GaS/SnSe2 van der Waals heterostructure | HSE06 with r2SCAN's spin-orbit shift | calculated lower sheet's gap 1.45 eV | calculated upper sheet's gap 3.30 eV
SnSb2Te4/BiBrTe van der Waals heterostructure | HSE06 with r2SCAN's spin-orbit shift | calculated lower sheet's gap 1.41 eV | calculated upper sheet's gap 0.585 eV
PtO2/phosphorene van der Waals heterostructure | HSE06 with r2SCAN's spin-orbit shift | calculated lower sheet's gap 1.55 eV | calculated upper sheet's gap 3.43 eV
PtTe2 on PtSe2 | HSE06 with r2SCAN's spin-orbit shift | calculated lower sheet's gap 1.741 eV | calculated upper sheet's gap 0.646 eV